Calculated properties

According to r2SCAN, intermetallic ScPdCu$_4$ in F-43m, #216 has a N(E$_F$) of 0.70 per eV per atom. According to r2SCAN, intermetallic Mg$_4$IrIn in C2/c, #15 has a N(E$_F$) of 0.35 per eV per atom.